DFT results

Nb2PdO6 (C2/m, monoclinic) was studied in PET-OMat-S (machine-learned potential), where its cell volume V equals 235.7 Å³ and its number of atoms in the cell equals 18.
PdNiBaP4 (I-4m2, tetragonal) was studied in GGA-PBEsol, where its unit cell volume equals 255.5 Å³ and its number of atoms in the cell equals 14.